DFT results

Formula & Symmetry & Theory & Result \\
\hline
K2GeTeO6 & P-31c & r²SCAN+rVV10 & cell volume V (20 atoms) 279.8 Å³ \\
tetragonal HfV$_{15}$O$_{40}$ & I4 & r²SCAN+U & volume of the unit cell (112 atoms) 1409 Å³ \\
tetragonal copper indium ditelluride (CuInTe$_2$) & I-42d & r2SCAN meta-GGA & unit cell volume (16 atoms) 485.0 Å³ \\
ScPd4Al3 & R-3m & r2SCAN meta-GGA & volume of the conventional unit cell (hexagonal axes, 24 atoms) 362.2 Å³ \\
monoclinic zirconium oxide & - & r2SCAN meta-GGA & conventional cell volume 141.7 Å³; number of formula units Z 4 \\
orthorhombic Ba$_2$SnOS$_3$ & Immm & AM05 & cell volume 339.4 Å³; number of atoms in the cell 14 \\
monoclinic RbK2InCl4 & P2/m, monoclinic & HSE06 hybrid DFT & unit-cell volume 269.0 Å³; number of formula units Z 1 \\
rhombohedral MgWCl$_6$ & R-3 & r2SCAN meta-GGA & unit cell volume (hexagonal axes) 542.9 Å³; number of formula units Z 3 \\
tetragonal Ta$_3$ZrW$_2$ & P4/mmm & DFT (PBEsol) & conventional cell volume (6 atoms) 105.4 Å³ \\
tetragonal GeInSbSe$_4$ & I-4m2 & DFT (PBEsol) & cell volume 347.3 Å³; number of formula units Z 2 \\
monoclinic Cs$_3$GaAs$_2$ & C2/c & MS0 & unit-cell volume 1116 Å³; number of atoms in the cell 24 \\
tetragonal Ir$_3$Sn & P4/mmm & DFT (PBEsol) & unit cell volume (4 atoms) 61.01 Å³ \\
PdAu6Zn2 & C2/m & r2SCAN meta-GGA & unit cell volume 301.1 Å³; number of atoms in the cell 18 \\
Bi3InO6 & R-3 & HSE06 hybrid DFT & volume of the conventional unit cell (hexagonal axes) 1000 Å³; number of atoms in the cell 60; volume per atom 16.67 Å³ \\
triclinic Li$_6$Mg$_6$In$_6$Te$_{17}$Se & P1 & HSEsol & unit-cell volume 1158 Å³; number of formula units Z 1 \\
orthorhombic ZnCdSnO$_4$ & Pmc2$_1$ & r2SCAN meta-GGA & unit cell volume (14 atoms) 166.5 Å³ \\
monoclinic ordered Al$_{0.5}$Ga$_{0.5}$N & P2$_1$/m & r²SCAN+D3(BJ) & cell volume (8 atoms) 111.4 Å³; volume per atom 13.93 Å³ \\
rhombohedral TaNbC$_2$ & R-3m & DFT (PBE) & conventional cell volume (hexagonal axes) 134.9 Å³; number of formula units Z 3 \\
tetragonal Zn$_2$Cd$_2$S$_2$TeSe & P4/mmm & PET-MAD-S 1.6 (machine-learned potential) & volume of the conventional unit cell 170.0 Å³; number of atoms in the cell 8 \\
Ni2GaAs & Pmn21 & DFT (PBE) & cell volume V (Z = 2) 110.5 Å³; volume per atom 13.82 Å³ \\
rhombohedral V$_7$Rh$_6$ & R-3m & r2SCAN meta-GGA & unit cell volume (hexagonal axes) 551.9 Å³; number of formula units Z 3 \\
trigonal tellurium (Te) & P3$_1$21 & DFT-LDA & unit cell volume 96.27 Å³; number of atoms in the cell 3 \\
tetragonal PdNi$_8$ & I4/mmm & DFT (PBEsol) & conventional cell volume 196.3 Å³; number of formula units Z 2; volume per atom 10.91 Å³ \\
cubic TiMo$_2$Mn & F-43m & DFT (PBEsol) & unit cell volume 224.1 Å³; number of atoms in the cell 16 \\
triclinic barium digermanate (BaGe$_2$O$_5$) & P-1 & SevenNet-0 (machine-learned potential) & volume of the unit cell (Z = 2) 211.4 Å³; volume per atom 13.21 Å³ \\
trigonal RuCu$_2$Al$_3$ & P-3m1 & HISS & volume of the conventional unit cell 78.08 Å³; number of atoms in the cell 6 \\
orthorhombic Tl$_2$GeBr$_4$Cl$_2$ & Imm2 & r²SCAN+rVV10 & conventional cell volume (18 atoms) 505.8 Å³ \\
orthorhombic ZnBiI & Cmcm & r²SCAN+D3(BJ)-ATM & cell volume 433.0 Å³; number of atoms in the cell 12 \\
KGaTeO5 & P-1 & r2SCAN meta-GGA & unit cell volume 240.0 Å³; number of formula units Z 2 \\
Hf5Ga3S & P63/mcm & r2SCAN meta-GGA & unit cell volume (18 atoms) 331.4 Å³ \\
Ru2IrNi & P3m1 & MACE-MPA-0 (machine-learned potential) & unit cell volume (4 atoms) 53.50 Å³ \\
tetragonal RhAl$_5$ & P4/mmm & DFT-LDA & volume of the unit cell 90.32 Å³; number of formula units Z 1 \\